First-principles data

At the r2SCAN+rVV10 level, Cu(NH$_{3}$)$_{5}$F$_{2}$·NH$_{3}$ (P2$_{1}$) shows an electron density of states mass of 25 m_e, an effective density of conduction states at 300 K of 3.2e+21 per cm³, a distance to the next conduction band of its spin of 1.68 eV, a hole mass of 46 m_e, a hole density of states mass of 16 m_e and an effective density of valence states at 300 K of 1.6e+21 per cm³.
According to r2SCAN meta-GGA, HInO$_{2}$ (Pmn2$_{1}$) has an electron density of states mass of 0.26 m_e, an effective density of conduction states at 300 K of 3.4e+18 per cm³, a distance to the next conduction band of 4.80 eV, a hole mass of 2.8 m_e, a hole density of states mass of 4.5 m_e and an effective density of valence states at 300 K of 2.4e+20 per cm³.